First-principles data

compound; space group; theory; result
CsGaS2-mC16; -; r²SCAN; "unit cell volume 505.8 Å³; number of atoms in the cell 16"
NdAlGe; I41md; PBE+D3; unit-cell volume (Z = 4) 260.2 Å³
La9CSb5O4; P4/n; r2SCAN+rVV10; unit cell volume (38 atoms) 1044 Å³
Ag3Sr3Zn2; Cmcm, #63; r²SCAN; "conventional cell volume 845.4 Å³; number of atoms in the cell 32; volume per atom 26.42 Å³"
Al5GaN4As2; P31m; GGA-PBEsol; "volume of the unit cell 168.0 Å³; number of formula units Z 1; volume per atom 14.00 Å³"
CaCdO2; P4/mmm, #123; vdW-DF-cx; cell volume (Z = 1) 57.18 Å³
Ca2YGa3; P4/mmm; PET-MAD-S 1.6 (machine-learned potential); unit cell volume (Z = 1) 142.2 Å³
Hf2RhNi; P4/mmm; r²SCAN; "volume of the conventional unit cell 66.10 Å³; number of formula units Z 1"